DFT results

compound  symmetry  functional  result
Ba2SbCl  R-3m, no. 166  DFT (LDA)  volume of the conventional unit cell (hexagonal axes, Z = 3) 434.1 Å³; volume per atom 36.17 Å³
CdCaF4  R-3m, no. 166  DFT (r2SCAN)  volume of the conventional unit cell (hexagonal axes) 238.1 Å³; number of formula units Z 3; volume per atom 13.23 Å³
Sr2NaO6I  Fm-3m, no. 225  DFT (LDA)  volume of the conventional unit cell (Z = 4) 521.5 Å³; volume per atom 13.04 Å³
Ga2Se2S  R3m, no. 160  r2SCAN+rVV10  volume of the conventional unit cell (hexagonal axes, 15 atoms) 331.2 Å³; volume per atom 22.08 Å³
FeMnCaSi2  I-4m2, no. 119  DFT (r2SCAN)  volume of the conventional unit cell 163.8 Å³; number of atoms in the cell 10
BiLuO4  I4_1/amd, no. 141  MS-PBEl  volume of the conventional unit cell (Z = 4) 368.1 Å³; volume per atom 15.34 Å³
Fe4WMoTi6  I4/mmm, no. 139  DFT-PBEsol  volume of the conventional unit cell 322.4 Å³; number of formula units Z 2
NaSi3BO8  P-1  r2SCAN, at 300 K with vibrations  volume of the conventional unit cell (26 atoms) 298.2 Å³; volume per atom 11.47 Å³